Computed values

When hexagonal Hg<sub>2</sub>Sr (space group P6/mmm, No. 191) is calculated with DFT (r2SCAN), the planar-surface α<sub>s</sub> is 36 %, the plasmonic quality factor −ε<sub>1</sub>/ε<sub>2</sub> at 633 nm is 0.68, the reflectivity R(λ = 633 nm) is 67 %, the daylight transmittance at a film thickness of 10 nm is 36 % and the polarization-dependent reflectance difference (633 nm) is 0 points.
When PdPtIn4 (space group P4/mmm) is calculated with DFT (r2SCAN), the planar-surface α<sub>s</sub> is 24 %, the plasmonic quality factor −ε<sub>1</sub>/ε<sub>2</sub> at 633 nm is 1.69, the reflectivity R(λ = 633 nm) is 76 % and the daylight transmittance at a film thickness of 10 nm is 46 %.
We ran DFT (r2SCAN) on B2 CdCa and found that its planar-surface α<sub>s</sub> is 30 %, its plasmonic quality factor −ε<sub>1</sub>/ε<sub>2</sub> at 555 nm is 0.24, its reflectivity R(λ = 555 nm) is 51 %, its daylight transmittance at a film thickness of 10 nm is 38 %, its polarization-dependent reflectance difference (555 nm) is 0 points and its plasma frequency anisotropy ω<sub>p</sub>,mid/ω<sub>p</sub>,max along the principal axes is 1.
When BaCu2Si2 (space group I4/mmm) is calculated with DFT (r2SCAN), the planar-surface α<sub>s</sub> is 47 %, the plasmonic quality factor −ε<sub>1</sub>/ε<sub>2</sub> at 633 nm is 0.00, the reflectivity R(λ = 633 nm) is 42 %, the daylight transmittance at a film thickness of 10 nm is 41 %, the polarization-dependent reflectance difference (633 nm) is 9 points and the plasma frequency anisotropy ω<sub>p</sub>,mid/ω<sub>p</sub>,max along the principal axes is 0.84.
When SrSb (space group P63/mmc) is calculated with DFT (r2SCAN), the planar-surface α<sub>s</sub> is 58 %, the plasmonic quality factor −ε<sub>1</sub>/ε<sub>2</sub> at 555 nm is 0.00, the reflectivity R(λ = 555 nm) is 38 %, the polarization-dependent reflectance difference (555 nm) is 37 points and the plasma frequency anisotropy ω<sub>p</sub>,mid/ω<sub>p</sub>,max along the principal axes is 0.13.
We ran DFT (r2SCAN) on orthorhombic Y<sub>3</sub>Si<sub>2</sub>C<sub>2</sub> (space group Cmmm, No. 65) and found that its planar-surface α<sub>s</sub> is 54 %, its plasmonic quality factor −ε<sub>1</sub>/ε<sub>2</sub> at 532 nm is 0.00, its reflectivity R(λ = 532 nm) is 40 %, its daylight transmittance at a film thickness of 10 nm is 35 % and its polarization-dependent reflectance difference (532 nm) is 5 points.
When orthorhombic Bi<sub>2</sub>YTe (space group Cmcm, No. 63) is calculated with DFT (r2SCAN), the planar-surface α<sub>s</sub> is 44 %, the plasmonic quality factor −ε<sub>1</sub>/ε<sub>2</sub> at 633 nm is 0.07, the reflectivity R(λ = 633 nm) is 60 % and the daylight transmittance at a film thickness of 10 nm is 21 %.
When Ca2MgAl3 (space group P63/mmc) is calculated with DFT (r2SCAN), the planar-surface α<sub>s</sub> is 33 %, the plasmonic quality factor −ε<sub>1</sub>/ε<sub>2</sub> at 300 nm is 0.78, the reflectivity R(λ = 300 nm) is 57 %, the daylight transmittance at a film thickness of 10 nm is 24 %, the polarization-dependent reflectance difference (300 nm) is 10 points and the plasma frequency anisotropy ω<sub>p</sub>,mid/ω<sub>p</sub>,max along the principal axes is 1.
We ran DFT (r2SCAN) on orthorhombic MoHfSi (space group Pnma, No. 62) and found that its planar-surface α<sub>s</sub> is 45 %, its plasmonic quality factor −ε<sub>1</sub>/ε<sub>2</sub> at 633 nm is 0.00 and its reflectivity R(λ = 633 nm) is 51 %.
When tetragonal In<sub>2</sub>SbTe (space group P4/mmm, No. 123) is calculated with r2SCAN+rVV10, the planar-surface α<sub>s</sub> is 39 % and the plasmonic quality factor −ε<sub>1</sub>/ε<sub>2</sub> at 800 nm is 0.00.
When orthorhombic BaNaPo<sub>3</sub> (space group Cmcm, No. 63) is calculated with r2SCAN+rVV10, the planar-surface α<sub>s</sub> is 55 %, the plasmonic quality factor −ε<sub>1</sub>/ε<sub>2</sub> at 555 nm is 2.80, the reflectivity R(λ = 555 nm) is 40 %, the daylight transmittance at a film thickness of 10 nm is 94 % and the polarization-dependent reflectance difference (555 nm) is 89 points.
When orthorhombic Bi<sub>2</sub>ThTe (space group Cmcm, No. 63) is calculated with DFT (r2SCAN), the planar-surface α<sub>s</sub> is 42 %, the plasmonic quality factor −ε<sub>1</sub>/ε<sub>2</sub> at 633 nm is 0.00, the reflectivity R(λ = 633 nm) is 56 % and the daylight transmittance at a film thickness of 10 nm is 34 %.
We ran r2SCAN+rVV10 on orthorhombic Au<sub>3</sub>Lu (space group Pmmn, No. 59) and found that its planar-surface α<sub>s</sub> is 35 %, its plasmonic quality factor −ε<sub>1</sub>/ε<sub>2</sub> at 633 nm is 0.49 and its reflectivity R(λ = 633 nm) is 63 %.
We ran r2SCAN+rVV10 on tetragonal IrNiCa<sub>2</sub>N<sub>2</sub> (space group I4/mmm, No. 139) and found that its planar-surface α<sub>s</sub> is 50 %, its plasmonic quality factor −ε<sub>1</sub>/ε<sub>2</sub> at 633 nm is 0.13 and its reflectivity R(λ = 633 nm) is 49 %.
We ran DFT (r2SCAN) on Ba3CaPt (space group R3m) and found that its planar-surface α<sub>s</sub> is 51 %, its plasmonic quality factor −ε<sub>1</sub>/ε<sub>2</sub> at 633 nm is 0.35, its reflectivity R(λ = 633 nm) is 49 %, its daylight transmittance at a film thickness of 10 nm is 53 %, its polarization-dependent reflectance difference (633 nm) is 2 points and its plasma frequency anisotropy ω<sub>p</sub>,mid/ω<sub>p</sub>,max along the principal axes is 1.
When monoclinic TiTe<sub>3</sub> (space group P2<sub>1</sub>/m, No. 11) is calculated with r2SCAN+rVV10, the planar-surface α<sub>s</sub> is 51 %, the plasmonic quality factor −ε<sub>1</sub>/ε<sub>2</sub> at 1550 nm is 0.00, the reflectivity R(λ = 1550 nm) is 53 % and the polarization-dependent reflectance difference (1550 nm) is 30 points.
When ThCr2Si2-type Ir<sub>2</sub>LuSi<sub>2</sub> is calculated with DFT (r2SCAN), the planar-surface α<sub>s</sub> is 47 %, the plasmonic quality factor −ε<sub>1</sub>/ε<sub>2</sub> at 633 nm is 0.00, the reflectivity R(λ = 633 nm) is 52 %, the daylight transmittance at a film thickness of 10 nm is 31 %, the polarization-dependent reflectance difference (633 nm) is 12 points and the plasma frequency anisotropy ω<sub>p</sub>,mid/ω<sub>p</sub>,max along the principal axes is 0.72.
We ran DFT (r2SCAN) on trigonal Ru<sub>2</sub>TcY<sub>3</sub> (space group P-3m1, No. 164) and found that its planar-surface α<sub>s</sub> is 37 %, its plasmonic quality factor −ε<sub>1</sub>/ε<sub>2</sub> at 450 nm is 0.00, its reflectivity R(λ = 450 nm) is 39 % and its polarization-dependent reflectance difference (450 nm) is 1 points.
When tetragonal Sn<sub>2</sub>PtNiMg<sub>2</sub> (space group P-4m2, No. 115) is calculated with DFT (r2SCAN), the planar-surface α<sub>s</sub> is 29 %, the plasmonic quality factor −ε<sub>1</sub>/ε<sub>2</sub> at 633 nm is 0.91, the reflectivity R(λ = 633 nm) is 63 %, the daylight transmittance at a film thickness of 10 nm is 43 %, the polarization-dependent reflectance difference (633 nm) is 1 points and the average interband ε<sub>2</sub> from 800 to 2500 nm is 26.1.
We ran r2SCAN+rVV10 on orthorhombic KTe<sub>3</sub> (space group Cmcm, No. 63) and found that its planar-surface α<sub>s</sub> is 32 %, its plasmonic quality factor −ε<sub>1</sub>/ε<sub>2</sub> at 633 nm is 9.14 and its reflectivity R(λ = 633 nm) is 68 %.
We ran DFT (r2SCAN) on orthorhombic AlPtSi (space group Pnma, No. 62) and found that its planar-surface α<sub>s</sub> is 33 %, its plasmonic quality factor −ε<sub>1</sub>/ε<sub>2</sub> at 633 nm is 1.51, its reflectivity R(λ = 633 nm) is 68 % and its daylight transmittance at a film thickness of 10 nm is 65 %.
We ran DFT (r2SCAN) on tetragonal Rh<sub>2</sub>CaSi<sub>2</sub> (space group I4/mmm, No. 139) and found that its planar-surface α<sub>s</sub> is 44 %, its plasmonic quality factor −ε<sub>1</sub>/ε<sub>2</sub> at 633 nm is 0.06, its reflectivity R(λ = 633 nm) is 52 %, its daylight transmittance at a film thickness of 10 nm is 32 %, its polarization-dependent reflectance difference (633 nm) is 5 points and its plasma frequency anisotropy ω<sub>p</sub>,mid/ω<sub>p</sub>,max along the principal axes is 0.77.
We ran DFT-PBEsol on hexagonal WTiP<sub>2</sub> (space group P6<sub>3</sub>/mmc, No. 194) (wavelength: 633, thickness: 10) and found that its planar-surface α<sub>s</sub> is 47 %, its luminous transmittance T<sub>lum</sub> at a film thickness of 10 nm is 21 % and its hyperbolic window width ΔE is 0.00 eV.
We ran r2SCAN+rVV10 on EuGe2-type BaSi<sub>2</sub> and found that its planar-surface α<sub>s</sub> is 58 %, its plasmonic quality factor −ε<sub>1</sub>/ε<sub>2</sub> at 633 nm is 0.00, its reflectivity R(λ = 633 nm) is 41 %, its daylight transmittance at a film thickness of 10 nm is 34 %, its polarization-dependent reflectance difference (633 nm) is 2 points and its plasma frequency anisotropy ω<sub>p</sub>,mid/ω<sub>p</sub>,max along the principal axes is 1.